Simulation summary

formula & symmetry & method & mean distance d_avg of the 4 nearest atoms from the Se site [angstrom] \\
\hline
Zn₃MgSe₄ & Pm & r²SCAN & 2.486 \\